Computed values

Compound, Symmetry, Method, Largest altermagnetic splitting between spin-up and spin-down bands [eV], Average AM spin splitting [eV], Stabilization energy of the best altermagnetic state over the best non-altermagnetic state [meV per magnetic atom]
BiFe2SbO6, No. 36, r²SCAN+U, 0.06, 0.012, 4.3
Ti3V2O8, No. 134, r²SCAN+U, 0.21, 0.037, 9.7
CuMnTeO6, Pna21, r²SCAN+U, 0.12, 0.014, 1.2
AlV2O4, No. 74, r²SCAN+U, 0.26, 0.048, 0.0
Ni6FeO7, No. 5, r²SCAN+U, 1.31, 0.457, 1.5